First-principles data

OFR2 run on Fe3Co5 in Cmmm, #65 finished: volume of the conventional unit cell (16 atoms) = 175.7 Å³, volume per atom = 10.98 Å³
r²SCAN run on Zr3Co3Si in C2/m, #12 finished: unit cell volume (Z = 4) = 446.0 Å³, volume per atom = 15.93 Å³
PBEsol run on CdHg2ZnS4 in Cm finished: unit cell volume = 375.9 Å³, number of formula units Z = 2
MS-PBEl run on MgHfAs in Fmmm, #69 finished: unit cell volume = 480.9 Å³, number of atoms in the cell = 24